Calculated properties

Ti5In2Al (space group I4/mmm); r2SCAN meta-GGA; unit-cell volume (16 atoms): 288.3 Å³